Q: What does GFN1-xTB (tight binding) give for In4NP2As (Pm)?
A: The unit cell volume is 194.1 Å³ and the number of formula units Z is 1.

Q: What does r2SCAN+rVV10 give for AgSbSBr2 (Cmcm)?
A: The unit cell volume is 510.4 Å³ and the number of formula units Z is 4.

Q: What does RPBE give for CsScMo2O8 (cesium scandium molybdate) (P-3m1)?
A: The unit cell volume is 266.5 Å³, the number of atoms in the cell is 12 and the volume per atom is 22.21 Å³.

Q: What does DFT-r2SCAN give for SrCu2Al (R-3m)?
A: The unit cell volume (hexagonal axes, Z = 3) is 253.7 Å³ and the volume per atom is 21.14 Å³.

Q: What does r2SCAN+U+rVV10 give for In2MoO6 (P42/mnm)?
A: The unit cell volume is 219.6 Å³ and the number of atoms in the cell is 18.

Q: What does PET-OMAD-S (machine-learned potential) give for CoCuAl2 (Fm-3m)?
A: The unit cell volume (Z = 4) is 191.8 Å³ and the volume per atom is 11.99 Å³.

Task: estimate the DFT-PBEsol result for SrCoSi (P4/nmm).
Answer: unit cell volume (6 atoms) 131.5 Å³

Q: What does DFT-HSE06 give for GdRh2 (Fd-3m)?
A: The unit cell volume (24 atoms) is 423.1 Å³ and the volume per atom is 17.63 Å³.